{"formula": "CuV3O8", "sg": "P-1, triclinic", "case": "temperature: 300 K", "xc": "DFT-r2SCAN", "median heat-carrier speed in the most thermally conductive direction [km s⁻¹]": 2.5, "τ_median of heat carriers along the axis of largest κ [ps]": 10}
{"formula": "TaIrGa", "sg": "P-62m, hexagonal", "xc": "DFT-r2SCAN", "plasma energy ħω_p [eV]": 3.2, "root-mean-square Fermi velocity [×10⁶ m/s]": 0.42, "Allen–Dynes logarithmically averaged phonon energy [meV]": 15, "ħω̄_2 [meV]": 16, "EPC constant λ × second moment of the phonon energy ⟨ω²⟩ [meV²]": 130, "median phonon energy weighted by α²F(ω)/ω [meV]": 14}